First-principles data

Crystal; Space group; Theory; Formation energy relative to the convex hull [meV atom⁻¹]; Cohesive energy [eV/atom]; Density ρ [g/cm3]
Rb3Y2ScS6; C2/m; r²SCAN+rVV10; 8; 4.94; 3.58